Computed values

compound & symmetry & functional & unit cell volume (22 atoms) [Å³] \\
\hline
monoclinic Ca$_{2}$P$_{2}$O$_{7}$ & C2/m, #12 & r2SCAN meta-GGA & 287.1 \\